r2SCAN+rVV10 with HSE06 band edges gives a neodymium atom occupying a cadmium lattice site in cubic ordered Mg₀.₇₅Cd₀.₂₅Te [P4̄3m] (remark: further charges may be stable) a unpaired electrons outside 4f shells (charge +1) of 0.00 and a unpaired electrons outside 4f shells (charge 0) of 1.

r2SCAN with HSE06 band edges gives a holmium-on-tantalum antisite defect in monoclinic TaHoO₄ [C2/c] (remark: further charges may be stable) a unpaired electrons outside 4f shells (charge 0) of 0.00, a unpaired electrons outside 4f shells (charge -1) of 1 and a unpaired electrons outside 4f shells (charge -2) of 0.00.